Calculated properties

1. a-SiB₁.₃₃₃C₀.₄₈₁N₀.₈₈₉ (ρ = 2.659 g/cm³): r2SCAN with HSE06's shift (remark: a learned potential made the glass; this method failed a lab check: refractive index) refractive index n at λ = 633 nm 3.091
2. monoclinic CuFeIO₆ (Pc, monoclinic): r2SCAN me* at 12° from [101̄] 6.7 m0, me*[010] 15 m0, me* at 31° from [101] 32 m0